SrCoSb2 (P21/m) | r2SCAN+rVV10 | Co quadrupolar coupling constant C<sub>Q</sub> (absolute value): 18.5 MHz | highest ν<sub>NQR</sub>(Co): 3.89 MHz
HfHTeBr (R3m) | r2SCAN+rVV10 | Br quadrupolar coupling constant C<sub>Q</sub> (absolute value): 41.2 MHz | highest ν<sub>NQR</sub>(Br): 20.6 MHz
Ca3MnI8 (R-3m) | r2SCAN+U+rVV10 | Mn quadrupolar coupling constant C<sub>Q</sub> (absolute value): 0.588 MHz | highest ν<sub>NQR</sub>(Mn): 0.176 MHz
Zr<sub>2</sub>TiAgN (P4/mmm) | r²SCAN | Ti quadrupolar coupling constant C<sub>Q</sub> (absolute value): 54.5 MHz | highest ν<sub>NQR</sub>(Ti): 11.7 MHz | main component V<sub>zz</sub> of the EFG tensor at Ag: -2.61 ×10²¹ V/m² | asymmetry parameter of the electric field gradient at Ag: 0.32 | main component V<sub>zz</sub> of the EFG tensor at N: -0.97 ×10²¹ V/m² | asymmetry parameter of the electric field gradient at N: 0.08